First-principles data

Compound	Symmetry	System	Theory	Remark	Formation energy with Fermi level in mid gap [eV]
triclinic silver zinc indium sulfide (AgZn3InS5)	P1	lithium incorporated on the zinc sublattice (Li_Zn), site 1a at 0.5 0.34 0.01, in the growth that favours it most	r2SCAN with HSE06 band edges	further charges may be stable	0.06
Cu6As4S9	P1	N on S's site, site 1a at 0.25 0.49 1.01, in the growth that favours it most	r2SCAN with HSE06 band edges	-	1.90